DFT results

We ran r2SCAN meta-GGA on a-Fe59Mo13B28 (remark: a learned potential made the glass; this method failed its lab check) and found that its phonon thermal conductivity at room temperature is 0.81 W/m·K.